L21 ZrCu<sub>2</sub>In / r2SCAN / conventional cell volume (Z = 4): 260.4 Å³